Computed values

| crystal | symmetry | method | remark | result |
|---|---|---|---|---|
| YF3 | #221 | CHGNet 0.3.0+D3(BJ) (machine-learned potential) | - | conventional cell volume (4 atoms) 84.50 Å³; volume per atom 21.12 Å³ |
| Al5NiCo2Ru2 | #38 | MACE-MPA-0 (machine-learned potential) | - | conventional cell volume (20 atoms) 250.6 Å³ |
| K2NiFeF7 | Imma | PBE+U | - | conventional cell volume (Z = 4) 653.8 Å³ |
| Re3Si | #223 | OFR2 | - | conventional cell volume 112.6 Å³; number of formula units Z 2 |
| AlMnCr2V | #160 | r²SCAN | - | conventional cell volume (hexagonal axes, Z = 3) 198.2 Å³ |
| InNi4U | #216 | SevenNet-0 (machine-learned potential) | - | conventional cell volume (24 atoms) 343.9 Å³ |
| W2Si3C5 | #119 | PET-MAD-S 1.6 (machine-learned potential) | - | conventional cell volume (Z = 2) 225.9 Å³ |
| HgCuAgGeSe4 | #82 | r²SCAN | - | conventional cell volume 397.0 Å³; number of atoms in the cell 16 |
| ZnCuNiSc | #216 | GGA-PBEsol | - | conventional cell volume (Z = 4) 218.5 Å³ |
| B3P2Sb | #115 | PET-MAD-S 1.6+D3(BJ) (machine-learned potential) | - | conventional cell volume (12 atoms) 161.5 Å³ |
| AlPO4 | #82 | r2SCAN0 | - | conventional cell volume (Z = 2) 185.3 Å³; volume per atom 15.44 Å³ |
| Tm2Cd2Zn15 | R-3m | r²SCAN | - | conventional cell volume (hexagonal axes) 907.4 Å³; number of formula units Z 3 |
| Al4In2N3Sb3 | #156 | PET-OMat-S (machine-learned potential) | - | conventional cell volume (Z = 1) 242.8 Å³ |
| Pb2SnSeTe2 | #164 | GGA-PBEsol | - | conventional cell volume (Z = 1) 184.5 Å³ |
| Al8NiNb2 | #123 | r2SCAN+SOC | - | conventional cell volume 170.0 Å³; number of formula units Z 1 |
| PtS2 | R-3m | HSE06+D3 | - | conventional cell volume (hexagonal axes, Z = 3) 167.9 Å³; volume per atom 18.66 Å³ |
| NbN | Fm-3m | PET-OMat-S (machine-learned potential) | - | conventional cell volume (Z = 4) 88.42 Å³ |
| SnCu5Sb | #123 | GGA-PBEsol | - | conventional cell volume (7 atoms) 107.4 Å³ |
| GaC | P63/mmc | LAK | - | conventional cell volume (4 atoms) 51.71 Å³; volume per atom 12.93 Å³ |
| TiTaCN | #160 | rev-vdW-DF2 | - | conventional cell volume (hexagonal axes, 12 atoms) 124.0 Å³ |
| Li2MgSiTe4 | #121 | GGA-PBEsol | - | conventional cell volume (Z = 2) 474.2 Å³ |
| In2BSb3 | #44 | PET-MAD-S 1.6 (machine-learned potential) | - | conventional cell volume (Z = 2) 339.0 Å³ |
| GeSi2O6 | #21 | GGA-PBE | - | conventional cell volume 272.0 Å³; number of formula units Z 2; volume per atom 15.11 Å³ |
| Zn2AuPtLa | #129 | PET-MAD-S 1.6 (machine-learned potential) | doubtful: it relaxed to a cell whose proportions differ from the given one's by over 8% | conventional cell volume 198.1 Å³; number of formula units Z 2 |